compound; space group; functional; remark; result
monoclinic indium germanate; -; DFT (r2SCAN); -; "cell volume (22 atoms) 286.9 Å³; volume per atom 13.04 Å³"
Cd2SeTe; P4/nmm; MS-PBEl; -; "cell volume 206.6 Å³; number of formula units Z 2"
Pd12ZnSb3; P4/mmm, #123; DFT (r2SCAN); -; cell volume (16 atoms) 253.1 Å³
Li2ZrCl6; R-3; r²SCAN+rVV10; -; cell volume (hexagonal axes, Z = 3) 602.6 Å³
Sn3Pt2S8Se2; P3m1, #156; PET-OMat-S+D3(BJ) (machine-learned potential); -; "cell volume 311.8 Å³; number of atoms in the cell 15"
MnCu3Al6; P3m1, #156; MACE-MPA-0 (machine-learned potential); -; "cell volume 148.0 Å³; number of atoms in the cell 10"
ZrO2; P42/nmc; DFT (PBE); doubtful; "cell volume (6 atoms) 69.27 Å³; volume per atom 11.54 Å³"
Li2Cr3RuO8; P4332; r²SCAN+U; -; cell volume (Z = 4) 575.1 Å³
alpha-cristobalite GeO2; P41212; DFT (r2SCAN); -; cell volume (12 atoms) 176.2 Å³
PZT 50/50; Fm-3m, #225; MACE-MPA-0 (machine-learned potential); -; "cell volume 546.0 Å³; number of atoms in the cell 40"
BaB2Se6; Cmce, #64; DFT (r2SCAN); -; "cell volume 924.5 Å³; number of atoms in the cell 36; volume per atom 25.68 Å³"
Ag2GeS2Se; Cmc21, #36; PET-OMat-S (machine-learned potential); -; cell volume (24 atoms) 579.8 Å³
HfVPtS6; Cm, #8; r²SCAN+rVV10; -; "cell volume 356.7 Å³; number of formula units Z 2; volume per atom 19.82 Å³"
hexagonal antiperovskite Ba3SbN; -; r²SCAN+rVV10; -; "cell volume (Z = 2) 325.3 Å³; volume per atom 32.53 Å³"
Ba2TiTaO6; Fm-3m; DFT (PBEsol); -; "cell volume 522.7 Å³; number of atoms in the cell 40"
RbCuTe3; C2/c, #15; DFT (PBEsol); -; "cell volume 631.2 Å³; number of formula units Z 4"
NiRhIr2; P4mm, #99; DFT (r2SCAN); -; cell volume (4 atoms) 52.92 Å³
RbSbTeO6; P312; DFT (r2SCAN); -; cell volume (Z = 1) 152.5 Å³
Mg2La4Ir5RhGa8; I-42m, #121; DFT (PBEsol); -; "cell volume (40 atoms) 767.0 Å³; volume per atom 19.17 Å³"
NbHfO4; Cmmm; DFT (PBE); -; cell volume (12 atoms) 149.8 Å³
8H-zinc sulphide; P63mc, #186; DFT (PBE); -; cell volume (16 atoms) 323.8 Å³
SrPtIn2; P21/m, #11; DFT (PBEsol); -; "cell volume 190.8 Å³; number of formula units Z 2"
NiIn2GeO6; P1, #1; r²SCAN+U; -; "cell volume 228.6 Å³; number of atoms in the cell 20; volume per atom 11.43 Å³"
Rb4Ce3PuTe8; R-3m; r²SCAN+rVV10; -; "cell volume (hexagonal axes) 1894 Å³; number of atoms in the cell 48"